- AgZnRhF6 in No. 163: DFT (r2SCAN) elastic constant (C11) 102 GPa, elastic constant (C12) 63.6 GPa, elastic constant (C13) 45.4 GPa, elastic constant (C33) 51.0 GPa, elastic constant (C44) 16.6 GPa, elastic constant (C15) 5.3 GPa
- CdZnTe2 in No. 8, Cd_{i}: r2SCAN+rVV10 with HSE06 band edges zero phonon line (hole capture at charge 0) 1.00 eV, relaxation energy (hole capture at charge 0) 0.21 eV, mean phonon energy (hole capture at charge 0) 17 meV, lower bound on the Huang Rhys factor (hole capture at charge 0) 12.1, classical barrier to nonradiative capture (hole capture at charge 0) 0.76 eV, emission peak if radiative (hole capture at charge 0) 0.79 eV
- LiPdAu2O4 in No. 12: DFT (r2SCAN) volume 11.8 Å³/atom
- Sr6Cu(CN2)2N3 in No. 14: DFT (r2SCAN) electrons per atom (filled shells, Cu 3d) 9.5, band centre from the valence band top (filled shells, Cu 3d) -2.40 eV, electrons per atom (filled shells, C 2p) 2.0, band centre from the valence band top (filled shells, C 2p) -6.92 eV, electrons per atom (filled shells, N 2p) 4.4, band centre from the valence band top (filled shells, N 2p) -3.14 eV
- Zr4NbNi4P4 in No. 87: DFT (r2SCAN) volume 14.5 Å³/atom
- LaPaC2(10-14) in No. 166: RPBE adsorption energy of N by RPBE -1.15 eV
- CaLaN in P3m1: r2SCAN+rVV10 unscreened plasma energy of free electrons 1.76 eV, lowest plasmon 6.24 eV, plasmonic quality −ε1/ε2 at 633 nm 0.01, sunlight absorbed by an opaque piece 58 %, daylight through a 10 nm film 65 %, width of hyperbolic range 0.00 eV
- YCuP2 in I-4m2: optB88-vdW (remark: without LO-TO splitting) highest zone-center phonon frequency 406 cm-1
- Y3RuPt2 in No. 65, 99Ru Mössbauer spectroscopy: DFT (r2SCAN) isomer shift against Ru metal (Ru) -0.20 mm/s, quadrupole coupling (Ru) 0.12 mm/s, field gradient Vzz (Ru) 1.60 ×10²¹ V/m², field gradient's asymmetry (Ru) 0.33
- rock-salt MgO (100) deposited on tetragonal AlInAs2 (001) [zincblende (100)]: r2SCAN+rVV10 work of separation 0.650 J/m², shortest distance across 2.30 Å, interface dipole -1.32 eV
- Cd3BeS4 in No. 121, Be_{i}, growth conditions giving the lowest defect formation energy: r2SCAN with HSE06 band edges (remark: further charges may be stable) formation energy with Fermi level at valence band top (charge +2) -1.75 eV, formation energy with Fermi level at valence band top (charge +1) 0.82 eV, formation energy with Fermi level at valence band top (charge 0) 3.49 eV
- Zn2SeTe in No. 156: PET-MAD-S 1.6 (machine-learned potential) (remark: without LO-TO splitting) highest zone-center phonon frequency 234 cm-1
- trigonal PtS2 (0001) deposited on cubic C (110): r2SCAN+rVV10 shortest distance across 1.90 Å
- FeNi3 in No. 166: DFT (r2SCAN) field gradient Vzz (Fe) 2.06 ×10²¹ V/m², field gradient's asymmetry (Fe) 0.00
- TiTa5W2 in I4/mmm: DFT (r2SCAN) field gradient Vzz (Ti) 0.38 ×10²¹ V/m², field gradient's asymmetry (Ti) 0.00, quadrupole coupling size (Ti) 2.30 MHz, highest NQR line (Ti) 0.492 MHz, field gradient Vzz (W) -2.33 ×10²¹ V/m², field gradient's asymmetry (W) 0.00
- K2BaPb3O8 in R3m: DFT (r2SCAN) mean electron effective mass 0.43 m_e